Simulation summary

r²SCAN gives cubic CsBaRhH6 (F-43m) an energy above hull of 7 meV/atom, a cohesive energy of 2.98 eV/atom and a density of 4.29 g/cm³.
r2SCAN+rVV10 predicts that cubic CaAgSb (F-43m) has an energy above hull of 69 meV/atom, a cohesive energy of 3.46 eV/atom, a density of 5.81 g/cm³ and a formation energy with spin-orbit coupling of -0.736 eV/atom.
r2SCAN+rVV10 predicts that orthorhombic GaSeBr (Pmn21) has an energy above hull of 0.0 meV/atom, a cohesive energy of 3.23 eV/atom and a density of 4.63 g/cm³. Experiment gives GaSeBr (phase not stated) a density of 3.96 g/cm³.
r²SCAN gives tetragonal SrMgZn2O4 (I-42m) an energy above hull of 118 meV/atom, a cohesive energy of 4.42 eV/atom and a density of 5.02 g/cm³.
r2SCAN+rVV10 gives MoOCl4 (P-1) an energy above hull of 16 meV/atom, a cohesive energy of 3.66 eV/atom and a density of 3.02 g/cm³.
r2SCAN+rVV10 gives cubic (NH4)2NbCl6 (Fm-3m) an energy above hull of 0.0 meV/atom, a cohesive energy of 3.52 eV/atom and a density of 2.37 g/cm³.
r2SCAN+rVV10 predicts that monoclinic tritin octafluoride (P21/c) has an energy above hull of 0.0 meV/atom, a cohesive energy of 4.21 eV/atom, a density of 5.12 g/cm³ and a formation energy with spin-orbit coupling of -2.607 eV/atom.
r²SCAN gives orthorhombic Cs2RbSiF7 (Cmmm) an energy above hull of 5 meV/atom, a cohesive energy of 4.50 eV/atom and a density of 4.24 g/cm³.
r²SCAN predicts that monoclinic RbErBeF6 (P21/m) (remark: 4f levels left out) has an energy above hull of 0.0 meV/atom and a density of 5.17 g/cm³.
r2SCAN+rVV10 gives triclinic C8H7N3O3S (P-1) an energy above hull of 363 meV/atom, a cohesive energy of 4.86 eV/atom and a density of 1.67 g/cm³.
r²SCAN gives AcRh(BO3)2 (R-3) an energy above hull of 50 meV/atom, a cohesive energy of 6.35 eV/atom, a density of 6.29 g/cm³ and a formation energy with spin-orbit coupling of -2.515 eV/atom.
r2SCAN+rVV10 gives tetragonal Rb2PuBr6 (P4/mnc) an energy above hull of 0.0 meV/atom, a cohesive energy of 3.42 eV/atom, a density of 4.71 g/cm³ and a formation energy with spin-orbit coupling of -1.847 eV/atom.
r2SCAN+U+rVV10 gives monoclinic RbMnTiCl6 (C2/c) an energy above hull of 22 meV/atom and a density of 2.57 g/cm³.
r²SCAN gives monoclinic Zn2GaAsO6 (C2/c) an energy above hull of 37 meV/atom, a cohesive energy of 4.23 eV/atom and a density of 5.89 g/cm³.
r²SCAN predicts that monoclinic Ti2RhIrSb2 (Pm) has an energy above hull of 0.0 meV/atom, a cohesive energy of 5.44 eV/atom, a density of 9.19 g/cm³ and a formation energy with spin-orbit coupling of -0.931 eV/atom.
r2SCAN+rVV10 predicts that monoclinic strontium disulfide (C2/c) has an energy above hull of 18 meV/atom, a cohesive energy of 4.34 eV/atom and a density of 3.33 g/cm³.
r2SCAN+rVV10 predicts that tetragonal Rb3Ca2Br2Cl5 (I4/mmm) has an energy above hull of 10 meV/atom, a cohesive energy of 3.84 eV/atom and a density of 2.87 g/cm³.
r2SCAN+rVV10 gives triclinic C26H34N4 (P-1) an energy above hull of 144 meV/atom, a cohesive energy of 4.73 eV/atom and a density of 1.33 g/cm³.
r²SCAN gives orthorhombic YCuSnS3 (Ama2) an energy above hull of 28 meV/atom, a cohesive energy of 4.56 eV/atom, a density of 4.61 g/cm³ and a formation energy with spin-orbit coupling of -1.204 eV/atom.
r²SCAN predicts that Ba3Ti3O6(BO3)2 (P-62m) has an energy above hull of 14 meV/atom, a cohesive energy of 6.55 eV/atom and a density of 4.99 g/cm³.
r2SCAN+rVV10 gives monoclinic C3H4N4O2 (P21/c) an energy above hull of 247 meV/atom, a cohesive energy of 4.70 eV/atom and a density of 1.74 g/cm³.
r2SCAN+rVV10 gives orthorhombic Cs3Ca2H7 (Cmmm) an energy above hull of 16 meV/atom, a cohesive energy of 2.41 eV/atom and a density of 3.20 g/cm³.
r²SCAN gives orthorhombic nickel(II) bis(hydrogencyanamide) (Pnnm) an energy above hull of 148 meV/atom, a cohesive energy of 4.82 eV/atom and a density of 2.58 g/cm³.
r²SCAN predicts that monoclinic Ca2ErRuO6 (P21/c) (remark: 4f levels left out) has an energy above hull of 0.0 meV/atom, a density of 5.88 g/cm³ and a net moment without 4f moments of 0.00 μB per formula unit.